First-principles data

formula & symmetry & functional & result \\
\hline
CaY$_{3}$Zn$_{4}$ & #123 & DFT (r2SCAN) & plasma frequency 3.83 eV; rms Fermi velocity 4.83 ×10⁵ m/s; resistivity times mean free path 17.0 ×10⁻¹⁶ Ω m²; lowest plasma frequency 3.60 eV; highest plasma frequency 4.27 eV; resistivity times mean free path along best axis 14.3 ×10⁻¹⁶ Ω m² \\
CsBeUS4 & P21/m & r²SCAN+rVV10 & computed least direct gap 0.24 eV; computed band gap with spin-orbit coupling 0.25 eV \\